Simulation summary

Crystal & Symmetry & Functional & Result \\
\hline
Tl2PbUSe4 & No. 10 & r2SCAN+rVV10 & unit-cell volume (8 atoms) 241.0 Å³ \\
PtAgCu3 & No. 8 & r2SCAN & unit-cell volume (10 atoms) 135.9 Å³; volume per atom 13.59 Å³ \\